DFT results

At the r2SCAN level, BiTaO4 (Cmmm) shows a unit cell volume (12 atoms) of 169.8 Å³.
According to BLYP, delafossite CuFeO2 (R-3m) has a unit cell volume (hexagonal axes) of 144.7 Å³ and a number of formula units Z of 3.